DFT results

Q: What does DFT-r2SCAN give for In2GaAl3Sb6 [P-4m2]?
A: The softest optical mode frequency at q = 0 (negative if unstable) is 37.16 cm^-1, the average lattice thermal conductivity at room temperature is 16.25 W/m·K, the lattice thermal conductivity κ⊥ (normal to c) at room temperature is 18.62 W/m·K, the c-axis κ_lat at room temperature is 11.51 W/m·K and the Tr(κL)/3 at room temperature with zero isotopic mass variance is 16.41 W/m·K.

Task: estimate the DFT-r2SCAN result for ordered Rb₁.₅Na₀.₅BeF₄ [P-3m1].
Answer: electron effective mass mn* (density of states) 0.53 m_0, CB effective density of states at room temperature 9.5e+18 per cm³, energy offset of the second conduction band from the first 2.32 eV, effective mass of holes 15 m_0, mdh* 17 m_0 and Nv at room temperature 1.8e+21 per cm³